Computed values

marcasite-type RuSb2 by PBE => unit cell volume (6 atoms) 131.1 Å³
RuCu2Zn5 (I4/mmm, tetragonal) by r2SCAN => cell volume 209.8 Å³, number of atoms in the cell 16